Simulation summary

crystal	symmetry	system	theory	remark	magnetic moment per atom [μB per atom]
Ga4Nb3O14	P-1	-	r²SCAN	the magnetic order is undecided	0.05
AgBr8V2	C2/m	-	r²SCAN+U+rVV10	-	0.27
Co2Ni2Pt5	C2/m	-	r²SCAN	-	0.88
filled skutterudite CeP12Ru4	-	-	vdW-DF-cx	-	0.00
Hf2MgTi2	Cmmm	-	r²SCAN	-	0.00
MgCo4Zn8	I4/mmm	-	r²SCAN	-	0.43
CoO2Rb5Se	P4/mmm	-	r²SCAN+rVV10	-	0.00
CuTiZn	P-62m	-	r²SCAN	-	0.25
Cl8Fe2NiTl	Cm	-	r²SCAN+U+rVV10	-	0.58
Ag15BiAl8B8Se32	P-4	-	r²SCANh	-	0.00
Mg2Sc3Zr	P4/mmm	-	r²SCAN	-	0.00
MnHfSe4	P2/m	-	r²SCAN+rVV10	-	0.00
Mn2Se6Ta	C2/m	-	r²SCAN+rVV10	-	0.76
CrN3U2	Immm	-	r²SCAN	-	0.00
InMo3O9	P6mm	ε_[0001] = +1.2%, uniaxial	r²SCAN-L	-	0.08
Na3RhPu3S8	R-3m	-	r²SCAN	-	0.93